Simulation summary

## SrSnBi2 in P4/mmm
r2SCAN results
width of the photon-energy range with indefinite permittivity: 0.00 eV
chroma in the L*a*b* color space: 5
CIELAB lightness: 90
red–green coordinate a*: -1
CIE b*: 4
smallest principal value of ħω_p: 6.03 eV

## Mg2TiNiH6 in P4/mmm
r2SCAN+rVV10 results
width of the photon-energy range with indefinite permittivity: 0.67 eV
chroma in the L*a*b* color space: 3
CIELAB lightness: 67
red–green coordinate a*: 3
CIE b*: 2
smallest principal value of ħω_p: 0.79 eV

## YPtAl in P-62m
r2SCAN results
width of the photon-energy range with indefinite permittivity: 0.00 eV
chroma in the L*a*b* color space: 4
CIELAB lightness: 75
red–green coordinate a*: -3
CIE b*: 2
smallest principal value of ħω_p: 2.92 eV

## Sr2Pt2In in C2/c
r2SCAN results
width of the photon-energy range with indefinite permittivity: 0.00 eV
chroma in the L*a*b* color space: 4
CIELAB lightness: 78
red–green coordinate a*: 0.00
CIE b*: 4
smallest principal value of ħω_p: 2.01 eV

## In4NbMoS4 in P-6m2
r2SCAN results
width of the photon-energy range with indefinite permittivity: 0.27 eV
chroma in the L*a*b* color space: 9
CIELAB lightness: 77
red–green coordinate a*: 7
CIE b*: 5
smallest principal value of ħω_p: 1.17 eV

## AgTi2Si2N5 in P-3m1
r2SCAN+rVV10 results
width of the photon-energy range with indefinite permittivity: 1.13 eV
chroma in the L*a*b* color space: 19
CIELAB lightness: 54
red–green coordinate a*: 16
CIE b*: 11
smallest principal value of ħω_p: 0.49 eV

## Th6C in C2/m
r2SCAN results
width of the photon-energy range with indefinite permittivity: 0.00 eV
chroma in the L*a*b* color space: 1
CIELAB lightness: 89
red–green coordinate a*: -1
CIE b*: 0.00
smallest principal value of ħω_p: 3.96 eV

## VW2B4 in Immm
r2SCAN results
width of the photon-energy range with indefinite permittivity: 0.00 eV
chroma in the L*a*b* color space: 7
CIELAB lightness: 81
red–green coordinate a*: 1
CIE b*: 7
smallest principal value of ħω_p: 4.25 eV